DFT results

At the r²SCAN+rVV10 with HSE06 band edges level, antisite Te on the Cd sublattice in HgCdTe$_2$ (Pmn2$_1$, orthorhombic) shows a ZPL position for electron capture by a center of charge +1 of 0.56 eV, a relaxation energy for electron capture in charge state +1 of 0.54 eV, a ⟨ħω⟩ (e⁻ capture, initial q = +1) of 10 meV and a classical electron capture barrier ΔE$_b$ (initial charge +1) of 0.00 eV.

At the LDA level, Li$_2$Lu$_2$Pd$_2$SnSi (R3m, rhombohedral) (in the unit cell of Li$_2$Lu$_2$Pd$_2$SiGe) shows a computed bandgap of 0.54 eV.

According to r2SCAN, a neutral Al-site vacancy (site 2 of 3) in NbRu$_5$NiAl$_5$ (I$\bar{4}$m2, tetragonal) (24 atoms per supercell) has a mean radial shift ⟨Δr⟩ of the defect's first neighbours (negative if inward) of -0.038 Å and a maximum displacement of a host atom from its unrelaxed position of 0.088 Å.

At the HSE06 level, a (011)-oriented K$_3$NbS$_4$ surface (Pnma, orthorhombic) (terminated by S over KS, from the bulk band edges) shows a CBM depth below vacuum of 2.63 eV.

According to r2SCAN, ScRh$_3$Sn$_2$ (P$\bar{3}$m1, trigonal) has a real part ε$_1$ of the complex permittivity for 633 nm light of 5.8 and an imaginary part of the dielectric function at 633 nm of 14.

According to r²SCAN+rVV10, Hf$_4$SnTe$_5$ (C2/m, monoclinic) has a volume-specific absorption cross-section σ$_{abs}$/V of a small sphere in H₂O (400–700 nm) of 16 μm²/μm³ and a volume-specific absorption cross-section σ$_{abs}$/V of a small sphere in H₂O (700–1350 nm) of 7.0 μm²/μm³.

At the r2SCAN level, MgPdAu$_6$ (P$\bar{6}$m2, hexagonal) shows a heat of formation of -0.24 eV atom⁻¹.

At the r²SCAN+rVV10 level, Ho2MgSe4 (Fd-3m) shows an average electron effective mass of 0.40 mₑ.

At the r2SCAN level, KP4N7 (Pnma) shows a ΔE$_{hull}$ of 0.0 meV atom⁻¹, an atomization energy per atom of 4.64 eV atom⁻¹ and a density ρ of 3.07 g/cm3.

At the PBEsol level, Sc2HfTe4 (Cmmm) (+1% biaxial strain in the (001) plane) shows a frequency of the lowest Γ-point optical mode (negative values denote imaginary frequencies) of 22.55 cm^-1.

According to r2SCAN, ZnAl$_2$Se$_2$S$_2$ (C2, monoclinic) has an elastic constant C$_{11}$ of 102 GPa, an elastic constant C$_{12}$ of 38.6 GPa, an elastic constant C$_{13}$ of 11.8 GPa, an elastic constant C$_{22}$ of 73.9 GPa, an elastic constant C$_{23}$ of 37.3 GPa and an elastic constant C$_{33}$ of 86.5 GPa.

According to r2SCAN, the P-H pair (P$_\text{Se}$–H$_\text{i}$) in 2H-tungsten diselenide has a complex binding energy ((P$_\text{Se}$-H$_\text{i}$)$^{×}$ formed from P$_\text{Se}$′ + H$_\text{i}^{•}$, > 0 is attractive) of 1.37 eV.